Computed values

When VGeH (P$\bar{6}$m2) is calculated with GGA-PBE, the near-Fermi-level density of states (DOS, window half-width ≈ 0.4 eV) is 0.459 states/eV per atom.